## trigonal Hg3Zn5S5Se3 [#156], +2.4% biaxial strain in the (0001) plane, other dimensions held
PET-OMAD-S (machine-learned potential) results
minimum optical phonon frequency ω_min at the Γ point (imaginary modes negative): 17.52 cm-1

## tetragonal TiNb2N [#129], on the lattice of HfNb2N
r2SCAN results
minimum optical phonon frequency ω_min at the Γ point (imaginary modes negative): 79.01 cm-1

## tetragonal ZrTiAg [#107]
PBEsol results
minimum optical phonon frequency ω_min at the Γ point (imaginary modes negative): 124.9 cm-1

## trigonal Cd4Hg4S7Se [#156]
r2SCAN results
minimum optical phonon frequency ω_min at the Γ point (imaginary modes negative): 14.86 cm-1

## trigonal TlCu3O2 [#164]
r2SCAN results
remark: doubtful: it relaxed to a cell whose proportions differ from the given one's by over 8%
minimum optical phonon frequency ω_min at the Γ point (imaginary modes negative): 33.55 cm-1

## cubic ScAg4Al [#216]
SevenNet-0 (machine-learned potential) results
minimum optical phonon frequency ω_min at the Γ point (imaginary modes negative): -47.32 cm-1

## orthorhombic CuZnGa2 [#63]
HSE06 results
minimum optical phonon frequency ω_min at the Γ point (imaginary modes negative): 57.97 cm-1

## trigonal Ga3NAs2 [#156]
HSEsol results
minimum optical phonon frequency ω_min at the Γ point (imaginary modes negative): 56.93 cm-1

## monoclinic ZrO2, -3.6% uniaxial strain along [010]
r2SCAN results
minimum optical phonon frequency ω_min at the Γ point (imaginary modes negative): 98.87 cm-1
mean κ_lat (T = 300 K): 10.69 W/(m K)
directionally averaged lattice thermal conductivity at 300 K without isotope scattering: 10.79 W/(m K)
observed: unstrained ZrO2 (monoclinic, P21/c): thermal conductivity 7.1 W/(m K) (ceramic, 298 K)

## post-perovskite MgGeO3, +1.5% uniaxial strain along [010]
PBEsol results
minimum optical phonon frequency ω_min at the Γ point (imaginary modes negative): 119.6 cm-1
mean clamped-ion dielectric constant: 4.031
directionally averaged long-wavelength refractive index: 2.008
observed: unstrained MgGeO3 (phase not stated): refractive index 1.755 (at 589 nm, middle principal value)

## monoclinic Cd7S2Se2Te3 [#12]
PET-OMAD-S (machine-learned potential) results
minimum optical phonon frequency ω_min at the Γ point (imaginary modes negative): 11.69 cm-1

## cubic AgZnIn [#216]
PET-OMAD-S (machine-learned potential) results
minimum optical phonon frequency ω_min at the Γ point (imaginary modes negative): 108.2 cm-1

## tetragonal Mg2Zr2Ga [#139]
r2SCAN results
minimum optical phonon frequency ω_min at the Γ point (imaginary modes negative): 101.7 cm-1

## SrH2SnO2BrCl [Cm]
PBEsol results
minimum optical phonon frequency ω_min at the Γ point (imaginary modes negative): 58.60 cm-1
mean clamped-ion dielectric constant: 4.104
directionally averaged long-wavelength refractive index: 2.026

## GaAl6As7 [I-4m2]
PBEsol results
minimum optical phonon frequency ω_min at the Γ point (imaginary modes negative): 51.96 cm-1
mean clamped-ion dielectric constant: 10.01
mean κ_lat (T = 300 K): 38.87 W/(m K)
κL (⊥ c, 300 K): 45.06 W/(m K)
directionally averaged lattice thermal conductivity at 300 K without isotope scattering: 39.05 W/(m K)
directionally averaged long-wavelength refractive index: 3.164

## orthorhombic Li2GeTe3 [#44]
PET-OMAD-S (machine-learned potential) results
minimum optical phonon frequency ω_min at the Γ point (imaginary modes negative): 31.38 cm-1

## tetragonal Ca2TeF2 [#139]
PBEsol results
minimum optical phonon frequency ω_min at the Γ point (imaginary modes negative): 94.16 cm-1
mean κ_lat (T = 300 K): 4.053 W/(m K)
κL (⊥ c, 300 K): 4.511 W/(m K)
directionally averaged lattice thermal conductivity at 300 K without isotope scattering: 4.097 W/(m K)

## hexagonal SrHgSn [#186], +1% uniaxial strain along [0001]
PBEsol results
minimum optical phonon frequency ω_min at the Γ point (imaginary modes negative): 50.43 cm-1

## tetragonal AgNi2Ga [#123], on the lattice of PdNi2Ga
PBEsol results
minimum optical phonon frequency ω_min at the Γ point (imaginary modes negative): 103.3 cm-1

## β-WB, +1.2% uniaxial strain along [010]
PET-OMat-S (machine-learned potential) results
minimum optical phonon frequency ω_min at the Γ point (imaginary modes negative): 148.6 cm-1

## rhombohedral InAl4AsSb4 [#160], -0.75% uniaxial strain along [11-20]
r2SCAN results
minimum optical phonon frequency ω_min at the Γ point (imaginary modes negative): 31.95 cm-1

## rhombohedral SnIrF6 [#148]
SevenNet-l3i5 (machine-learned potential) results
minimum optical phonon frequency ω_min at the Γ point (imaginary modes negative): 71.86 cm-1

## trigonal RbKZn2P2 [#164]
HSE06 results
minimum optical phonon frequency ω_min at the Γ point (imaginary modes negative): 55.79 cm-1

## Pb2Ge3 [R3m]
PET-OMat-S (machine-learned potential) results
minimum optical phonon frequency ω_min at the Γ point (imaginary modes negative): 15.92 cm-1